Simulation summary

Compound	Space group	Case	Theory	Maximum power factor divided by relaxation time at 600 K [×10¹⁰ W/(m K² s)]	Maximum power factor divided by relaxation time at 900 K [×10¹⁰ W/(m K² s)]
orthorhombic BaPdAs2	Cmcm	n-type carriers	HSE06 + spin-orbit coupling	0.0043	0.73